| Crystal | Symmetry | System | Functional | Surface formation energy [J/m^2] |
|---|---|---|---|---|
| Mn3Co4Si | R-3m | (0001) surface | r²SCAN | 2.59 |